DFT results

Within rev-vdW-DF2, W4SeTe7 (No. 156) is found to have a volume of the unit cell of 297.7 Å³ and a number of formula units Z of 1.
SnBr4 (P-43m) was studied in LDA, where its volume of the unit cell (Z = 1) equals 159.3 Å³.
In7YN8 (No. 123) was studied in PET-OMat-S (machine-learned potential), where its volume of the unit cell (16 atoms) equals 213.2 Å³ and its volume per atom equals 13.33 Å³.
rock-salt lithium hydride was studied in PBE+D3, where its volume of the unit cell equals 59.91 Å³ and its number of formula units Z equals 4.
SnC2O4 (stannous oxalate) (No. 15) was studied in r2SCAN+rVV10, where its volume of the unit cell (28 atoms) equals 373.2 Å³.
Within MACE-MPA-0 (machine-learned potential), Ca2ZrSnO6 (Amm2) is found to have a volume of the unit cell (20 atoms) of 301.1 Å³.
Within WC, TaRuC2 (P-6) is found to have a volume of the unit cell (Z = 3) of 133.1 Å³.
ZnNiPtZr (No. 44) was studied in HSE12s, where its volume of the unit cell (Z = 2) equals 122.9 Å³ and its volume per atom equals 15.36 Å³.